First-principles data

Compound  Space group  Functional  Result
ScNb$_{2}$Mn$_{3}$  #123  r2SCAN  magnitude of the Nb quadrupole coupling constant 31.5 MHz; highest NQR transition frequency for Nb 5.25 MHz
Ac$_{4}$Bi$_{2}$N$_{2}$S  #12  r²SCAN+rVV10  magnitude of the N quadrupole coupling constant 0.759 MHz; highest NQR transition frequency for N 0.693 MHz; zz component of the S electric-field-gradient tensor in its principal axis system -0.98 ×10²¹ V/m²; asymmetry parameter of the electric field gradient at S 0.28; magnitude of the S quadrupole coupling constant 1.64 MHz; highest NQR transition frequency for S 0.829 MHz